| Formula | Space group | Functional | Result |
|---|---|---|---|
| tetragonal IrLaGe | I4_1md, no. 109 | PET-OMat-S (machine-learned potential) | unit cell volume (Z = 4) 276.8 Å³; volume per atom 23.07 Å³ |
| hexagonal GaZnIr | P-62m, no. 189 | DFT (r2SCAN) | unit cell volume 131.0 Å³; number of formula units Z 3; volume per atom 14.55 Å³ |
| monoclinic ZnMg7 | C2/m, no. 12 | DFT (r2SCAN) | unit cell volume 340.8 Å³; number of formula units Z 2 |
| orthorhombic FeMn3Ge2 | Amm2, no. 38 | r²SCAN+rVV10 | unit cell volume (12 atoms) 163.9 Å³; volume per atom 13.66 Å³ |
| cubic GaS (gallium(II) sulfide) | F-43m, no. 216 | DFT (LDA) | unit cell volume 188.4 Å³; number of atoms in the cell 8 |
| orthorhombic Co2Cl3I3 | Amm2, no. 38 | rev-vdW-DF2 | unit cell volume 428.0 Å³; number of formula units Z 2; volume per atom 26.75 Å³ |
| hexagonal WVGe | P-62m, no. 189 | DFT (r2SCAN) | unit cell volume 132.5 Å³; number of formula units Z 3 |
| tetragonal ZnLaPO | P4/nmm, no. 129 | DFT (r2SCAN) | unit cell volume (Z = 2) 145.0 Å³ |
| monoclinic HgNb2Cl6 | C2/m, no. 12 | r²SCAN+D3(BJ) | unit cell volume (18 atoms) 426.8 Å³ |
| monoclinic AuNaSe2 | C2/m, no. 12 | DFT (PBEsol) | unit cell volume 206.4 Å³; number of formula units Z 2; volume per atom 25.80 Å³ |
| trigonal MgPbCsCl6 | P312, no. 149 | r²SCAN+rVV10 | unit cell volume 303.1 Å³; number of atoms in the cell 9 |
| cubic InPdIrHf | F-43m, no. 216 | HSE12s+SOC | unit cell volume 275.5 Å³; number of formula units Z 4; volume per atom 17.22 Å³ |